Calculated properties

KHg2RuCl8 (P-1) by r2SCAN+rVV10 => hull distance 18 meV per atom, crystal binding energy relative to isolated atoms 2.71 eV/atom, D_calc 4.24 g/cm³, E_form (SOC) -1.071 eV/atom
Ba6Mg11F34 (P-1) by r2SCAN meta-GGA => hull distance 2 meV per atom, crystal binding energy relative to isolated atoms 5.16 eV/atom, D_calc 4.30 g/cm³
C18H11ClN3O4Re (P-1) by r2SCAN+rVV10 => hull distance 231 meV per atom, crystal binding energy relative to isolated atoms 5.49 eV/atom, D_calc 2.17 g/cm³, E_form (SOC) -0.233 eV/atom
C18H14O2 (P-1) by r2SCAN+rVV10 => hull distance 164 meV per atom, crystal binding energy relative to isolated atoms 5.33 eV/atom, D_calc 1.43 g/cm³
CsAg2GaF6 (R-3) by r2SCAN meta-GGA => hull distance 47 meV per atom, crystal binding energy relative to isolated atoms 3.70 eV/atom, D_calc 5.20 g/cm³
HgZnTe2 (R3m) by r2SCAN+rVV10 => hull distance 22 meV per atom, crystal binding energy relative to isolated atoms 2.18 eV/atom, D_calc 6.91 g/cm³, E_form (SOC) -0.332 eV/atom
SrAgVO4 (P21/m) by r2SCAN meta-GGA => hull distance 66 meV per atom, crystal binding energy relative to isolated atoms 5.31 eV/atom, D_calc 4.91 g/cm³
KNaZrS3 (C2/c) by r2SCAN+rVV10 => hull distance 57 meV per atom, crystal binding energy relative to isolated atoms 4.55 eV/atom, D_calc 2.66 g/cm³
Cs3La3CeS8 (R-3m) by r2SCAN+rVV10 => hull distance 29 meV per atom, crystal binding energy relative to isolated atoms 5.08 eV/atom, D_calc 3.97 g/cm³
Bi6Ti3WO18 (P1) by r2SCAN meta-GGA => hull distance 0.0 meV per atom, crystal binding energy relative to isolated atoms 5.25 eV/atom, D_calc 8.44 g/cm³, E_form (SOC) -2.041 eV/atom
ordered Cs0.5K0.5ReO4 (R-3m) by r2SCAN meta-GGA => hull distance 25 meV per atom, crystal binding energy relative to isolated atoms 5.31 eV/atom, D_calc 4.83 g/cm³, E_form (SOC) -2.019 eV/atom
Ag8TiS6 (Pmn21) by r2SCAN meta-GGA => hull distance 0.0 meV per atom, crystal binding energy relative to isolated atoms 3.43 eV/atom, D_calc 6.01 g/cm³
RbGdTe2O8 (C2/c) by r2SCAN meta-GGA => hull distance 0.0 meV per atom, crystal binding energy relative to isolated atoms 4.51 eV/atom, D_calc 6.38 g/cm³, E_form (SOC) -1.825 eV/atom
MgCuP (Pnma) by r2SCAN meta-GGA => hull distance 0.0 meV per atom, crystal binding energy relative to isolated atoms 3.51 eV/atom, D_calc 4.48 g/cm³
MgMoO4 (Cmcm) by r2SCAN meta-GGA => hull distance 8 meV per atom, crystal binding energy relative to isolated atoms 5.60 eV/atom, D_calc 3.90 g/cm³
RbZnRuBr6 (P312) by r2SCAN+rVV10 => hull distance 64 meV per atom, crystal binding energy relative to isolated atoms 2.93 eV/atom, D_calc 4.23 g/cm³